DFT results

| formula | symmetry | system | method | donor depth below Ec [eV] | deepest defect level measured from the nearest band edge [eV] |
|---|---|---|---|---|---|
| MoBi₂O₆ | Aea2 | Naᵢ defect | r2SCAN, against HSE06's band edges | 0.57 | 0.57 |